compound	space group	case	theory	ΔE_sub [eV]
VRh6Al	P4/mmm	Cu substituting for Rh (site 2 of 2), 1 in 24	GGA-PBEsol	0.45
W2B (tungsten hemiboride)	I4/mcm, no. 140	Sr substitutional on W, 1/16 substitution	r²SCAN	5.86